First-principles data

GaSeCl in Pnnm / r2SCAN+rVV10 shifted to the HSE06 gap / long-wavelength refractive index 2.21 / clamped-ion dielectric permittivity ε(∞) 4.88 / optical constant n at 589 nm 2.30 / long-wavelength birefringence 0.133 / birefringence Δn at 589 nm 0.173 / Abbe number (νd) 17